Simulation summary

According to r2SCAN+rVV10 shifted to the HSE06 gap, Cd(C4H3N2Cl)2(SCN)2 in P-1 has a refractive index (589 nm, 52° from c) of 1.59, a 589 nm refractive index along an indicatrix axis inclined at 52° to b of 1.84 and an index of refraction at 28° to the a-axis for a wavelength of 589 nm of 2.11.
According to r2SCAN+rVV10 shifted to the HSE06 gap, SrPbTe2 in R-3m, #166 has an ordinary-ray index of refraction at a wavelength of 589 nm of 3.58 and an index of refraction along c at a wavelength of 589 nm of 3.40.
According to r2SCAN shifted to the HSE06 gap, Zn2InGaO5 in P63/mmc, #194 has an ordinary-ray index of refraction at a wavelength of 589 nm of 1.97 and an index of refraction along c at a wavelength of 589 nm of 1.96.
At the r2SCAN+U shifted to the HSE06 gap level, In2CrF6 in P-1, #2 shows a refractive index (589 nm, 47° from c) of 1.65, an index of refraction at 33° to the a-axis for a wavelength of 589 nm of 1.76 and a 589 nm refractive index along an indicatrix axis inclined at 34° to b of 1.82.
According to r2SCAN shifted to the HSE06 gap, MgInIO6 in P-31c has an ordinary-ray index of refraction at a wavelength of 589 nm of 1.92 and an index of refraction along c at a wavelength of 589 nm of 1.86.
According to r2SCAN+U shifted to the HSE06 gap, Sr2FePuO6 in P21/c, #14 has a refractive index (589 nm, 16° from c) of 2.21, an index of refraction for b-polarized light (589 nm) of 2.22 and an index of refraction at 19° to the a-axis for a wavelength of 589 nm of 2.23.
At the r2SCAN+rVV10 shifted to the HSE06 gap level, NaPmBr4 in P2/m, #10 shows an index of refraction at 29° to the a-axis for a wavelength of 589 nm of 1.83, an index of refraction for b-polarized light (589 nm) of 1.87 and a refractive index (589 nm, 27° from c) of 1.91.
At the r2SCAN+rVV10 shifted to the HSE06 gap level, K3LaU2Te6 in C2/m, #12 shows a 589 nm refractive index along an indicatrix axis inclined at 39° to b of 2.39, a refractive index (589 nm, 41° from c) of 2.42 and a refractive index (589 nm, 51° from c) of 2.44.